DFT results

Task: estimate the r²SCAN+rVV10 result for RuSiO<sub>5</sub> (C2/m, no. 12).
Answer: unit cell volume (56 atoms) 763.3 Å³